DFT results

[r2SCAN with HSE06 band edges] Sr3ZnPtO6 (space group R-3c), O vacancy, in the growth that favours it most (remark: further charges may be stable): energy of formation for net charge +2 with the electron chemical potential at the VBM = -0.18 eV, energy of formation for net charge +1 with the electron chemical potential at the VBM = 0.20 eV, energy of formation for net charge 0 with the electron chemical potential at the VBM = 1.54 eV
[r2SCAN with HSE06 band edges] monoclinic Cd2K3SbO6 (space group C2/m), Dy_{Cd} defect, in the growth that favours it most: energy of formation for net charge +1 with the electron chemical potential at the VBM = -2.12 eV, energy of formation for net charge 0 with the electron chemical potential at the VBM = 1.16 eV
[r2SCAN with HSE06 band edges] monoclinic ZrCaSi2O7 (space group C2), N_{O} defect, site 2b at 0 0.23 0.5, in the growth that favours it most: energy of formation for net charge 0 with the electron chemical potential at the VBM = 2.22 eV, energy of formation for net charge -1 with the electron chemical potential at the VBM = 4.74 eV
[r2SCAN with HSE06 band edges] Zn2GeSiN4 (space group I-4), Ge on Zn's site, site 2a at 0 0 0, in equilibrium with the phases into which the crystal would decompose: energy of formation for net charge +2 with the electron chemical potential at the VBM = -2.89 eV, energy of formation for net charge 0 with the electron chemical potential at the VBM = 4.06 eV
[r2SCAN with HSE06 band edges] Sr-hardystonite (ZnSr2Si2O7), N_{O} defect, site 2c at 0 0.5 0.84, in the growth that favours it most (remark: further charges may be stable): energy of formation for net charge 0 with the electron chemical potential at the VBM = 2.72 eV, energy of formation for net charge -1 with the electron chemical potential at the VBM = 4.88 eV
[r2SCAN with HSE06 band edges] brownmillerite-type In2Sr2O5, v_{O} defect, site 8c at 0.02 0.74 0.24, in the growth that favours it most: energy of formation for net charge +2 with the electron chemical potential at the VBM = -2.51 eV
[r2SCAN with HSE06 band edges] orthorhombic AlCa3P3 (space group Pnma), Si_{Al} defect, in the growth that favours it most (remark: further charges may be stable): energy of formation for net charge +1 with the electron chemical potential at the VBM = -0.28 eV, energy of formation for net charge -1 with the electron chemical potential at the VBM = 3.22 eV
[r2SCAN with HSE06 band edges] monoclinic ordered CuInSe0.5S1.5 (space group C2), Sn_{In} defect, in the growth that favours it most: energy of formation for net charge +1 with the electron chemical potential at the VBM = -0.23 eV, energy of formation for net charge 0 with the electron chemical potential at the VBM = 0.82 eV, energy of formation for net charge -1 with the electron chemical potential at the VBM = 2.09 eV
[r2SCAN+rVV10 with HSE06 band edges] TiSnO3 (space group P21/m), Cl on O's site, site 2e at 0.81 0.25 0.33, in the growth that favours it most: energy of formation for net charge 0 with the electron chemical potential at the VBM = 1.62 eV, energy of formation for net charge -1 with the electron chemical potential at the VBM = 4.22 eV
[r2SCAN with HSE06 band edges] ZnPt3O6 (space group Cmmm), Cl on O's site, site 4j at 0 0.15 0.5, in equilibrium with the phases into which the crystal would decompose (remark: further charges may be stable): energy of formation for net charge +1 with the electron chemical potential at the VBM = 2.34 eV, energy of formation for net charge 0 with the electron chemical potential at the VBM = 3.48 eV
[r2SCAN with HSE06 band edges] AgSnO(PO4) (space group C2/c), Al on Sn's site, in equilibrium with the phases into which the crystal would decompose (remark: further charges may be stable): energy of formation for net charge -1 with the electron chemical potential at the VBM = 2.12 eV
[r2SCAN with HSE06 band edges] Cu2GaAlO4 (space group P-3m1), Mg on Al's site, in the growth that favours it most (remark: further charges may be stable): energy of formation for net charge -1 with the electron chemical potential at the VBM = 1.21 eV